DFT results

TASK run on monoclinic TaAgO3 (#12) finished: calculated Eg (direct) = 2.807 eV
r2SCAN run on Co2FeAl0.5Si0.5 (#225), configurationally random alloy finished: mean absolute spin magnetic moment within Co atomic spheres = 1.42 Bohr magnetons, mean absolute spin magnetic moment within Fe atomic spheres = 3.01 Bohr magnetons, mean absolute spin magnetic moment within Al atomic spheres = 0.07 Bohr magnetons
r2SCAN run on MgC2O4 (P21/c) finished: convex hull distance ΔE_hull = 95 meV per atom, cohesion energy = 5.82 eV/atom, ρ_calc = 2.64 g/cm^3
r2SCAN run on tetragonal Ir2ZrCa (#123), (001) plane strained biaxially by -4.5%, remaining dimensions unchanged (remark: doubtful) finished: average Fermi velocity = 7.746 10⁵ m/s
r2SCAN run on hexagonal SnAuNd (#186) finished: elastic stiffness constant C11 = 150 GPa, elastic stiffness constant C12 = 73.4 GPa, elastic stiffness constant C13 = 51.5 GPa, elastic stiffness constant C33 = 104 GPa, elastic stiffness constant C44 = 54.2 GPa
r2SCAN run on γ-NiZrH3, neutral vacant H site (Va_{H}), Wyckoff site 8f, x = 0, y = 0.31, z = 0.5, H-rich chemical potential finished: formation energy of the unrelaxed defect = 0.65 eV, change in net magnetisation = 0.0 Bohr magnetons
r2SCAN run on triclinic MoZn2YO6 (#2) finished: ρ_calc = 5.62 g/cm^3, ΔE vs. competing phases = 100 meV per atom, cohesion energy = 5.30 eV/atom
HSE06 run on RbIn2Sn2Br7 (Imm2) finished: calculated energy gap = 1.93 eV
r2SCAN+U run on tetragonal MoInBa2O6 (#139) finished: mean local plus induced spin moment per Mo atom = 1 Bohr magnetons
r2SCAN run on monoclinic Mn2Ti6Hf (#12), face: (2 0 3) finished: γ_(203) for the most stable termination = 2.22 J m-2
PET-MAD-S 1.6 (machine-learned potential) run on monoclinic ZnBeTeSe (#9) finished: average volume per atom = 22.5 A^3/atom
HSE12s run on Gd3GaO (Pm-3m), -1.2% uniaxial strain along [001] (remark: not the ground state) finished: magnetic moment per atom = 4.51 μB per atom